Computed values

RbAuCl4 (rubidium tetrachloroaurate(III)) in I4/mcm, #140
functional: r2SCAN+rVV10
unit cell volume: 727.2 Å³
number of formula units Z: 4
volume per atom: 30.30 Å³

BaPdGa in P-6m2
functional: WC
unit cell volume (3 atoms): 78.91 Å³
volume per atom: 26.30 Å³

K2InSi4O10(OH) in P21/m, #11
functional: r²SCAN
unit cell volume (Z = 4): 1036 Å³
volume per atom: 13.63 Å³

La2Co4SnGe3 in P4mm, #99
functional: r²SCAN
unit cell volume: 180.1 Å³
number of atoms in the cell: 10
volume per atom: 18.01 Å³

AlSn3Cu2 in Fmm2, #42
functional: BEEF-vdW
unit cell volume: 486.1 Å³
number of formula units Z: 4

SrAl2SnO6 in P-3m1, #164
functional: MACE-MPA-0+D3(BJ) (machine-learned potential)
unit cell volume: 121.2 Å³
number of atoms in the cell: 10
volume per atom: 12.12 Å³

MoSiC2 in P3m1, #156
functional: r²SCAN
unit cell volume (Z = 2): 91.85 Å³
volume per atom: 11.48 Å³

double perovskite Ba2LaIrO6 in R-3, #148
functional: GGA-PBE
unit cell volume (hexagonal axes): 480.9 Å³
number of formula units Z: 3

Cs5Ac5Ta6Nb4O35 in P4, #75
functional: r²SCAN
unit cell volume: 883.3 Å³
number of atoms in the cell: 55

CaPb2O5 in P-1, #2
functional: r²SCAN
unit cell volume: 237.1 Å³
number of atoms in the cell: 16
volume per atom: 14.82 Å³

PdZn2 in Fm-3m, #225
functional: MACE-MPA-0 (machine-learned potential)
unit cell volume: 212.2 Å³
number of formula units Z: 4
volume per atom: 17.68 Å³

MnAu9Co2 in P4/mmm, #123
functional: PET-OMat-S (machine-learned potential)
unit cell volume: 201.6 Å³
number of formula units Z: 1

MgSiTe5 in I-4, #82
functional: r2SCAN+rVV10
unit cell volume (14 atoms): 448.0 Å³
volume per atom: 32.00 Å³

Ag2PbGeO4 in P-6m2, #187
functional: GGA-PBEsol
unit cell volume: 125.0 Å³
number of atoms in the cell: 8
volume per atom: 15.63 Å³

CaIrB in Cmce, #64
functional: r²SCAN
unit cell volume: 430.3 Å³
number of atoms in the cell: 24
volume per atom: 17.93 Å³

U2PtC2 in I4/mmm
functional: CHGNet 0.3.0 (machine-learned potential)
unit cell volume (10 atoms): 154.1 Å³

CdHg2Zn3Se6 in P3m1, #156
functional: r²SCAN
unit cell volume: 310.7 Å³
number of atoms in the cell: 12
volume per atom: 25.89 Å³

NiGa2Se4 in P1, #1
functional: r²SCAN
unit cell volume: 332.6 Å³
number of atoms in the cell: 14
volume per atom: 23.76 Å³

Li4MnW3O12 in P1, #1
functional: r2SCAN+U
unit cell volume (20 atoms): 210.0 Å³

Cr2SeSCl2 in Pmm2, #25
functional: r2SCAN+rVV10
unit cell volume (6 atoms): 123.9 Å³

AuScO in Pbam, #55
functional: r²SCAN
unit cell volume: 1081 Å³
number of atoms in the cell: 72

BCN in Imm2, #44
functional: r²SCAN
unit cell volume: 349.2 Å³
number of formula units Z: 20

BaZrAs2 in P63/mmc, #194
functional: MS-PBEl
unit cell volume: 214.9 Å³
number of formula units Z: 2

Tm2Mn3Sb3O14 in C2/m, #12
functional: PBE+U
unit cell volume: 540.3 Å³
number of atoms in the cell: 44